{"formula": "GdYZn2As2O2", "sg": "#99", "case": "recoil-free γ-ray resonance absorption by gadolinium-155", "xc": "r2SCAN", "Gd isomer shift relative to the SmPd3 source [mm/s]": 0.52, "gadolinium nuclear quadrupole coupling e²Qq [mm/s]": 6.55, "EFG Vzz (Gd) [×10²¹ V/m²]": 14.9, "asymmetry parameter η of the Gd EFG tensor": 0.00}
{"formula": "K3Gd(BH4)6", "sg": "#14", "case": "recoil-free γ-ray resonance absorption by gadolinium-155", "xc": "r2SCAN", "Gd isomer shift relative to the SmPd3 source [mm/s]": 0.57, "gadolinium nuclear quadrupole coupling e²Qq [mm/s]": 0.90, "EFG Vzz (Gd) [×10²¹ V/m²]": 2.04, "asymmetry parameter η of the Gd EFG tensor": 0.65}
{"formula": "Gd6PuO12", "sg": "#148", "case": "recoil-free γ-ray resonance absorption by gadolinium-155", "xc": "r2SCAN", "Gd isomer shift relative to the SmPd3 source [mm/s]": 0.53}
{"formula": "K2GdCl5", "sg": "#62", "case": "recoil-free γ-ray resonance absorption by gadolinium-155", "xc": "r2SCAN+rVV10", "Gd isomer shift relative to the SmPd3 source [mm/s]": 0.57, "gadolinium nuclear quadrupole coupling e²Qq [mm/s]": -3.36, "EFG Vzz (Gd) [×10²¹ V/m²]": -7.64, "asymmetry parameter η of the Gd EFG tensor": 0.49}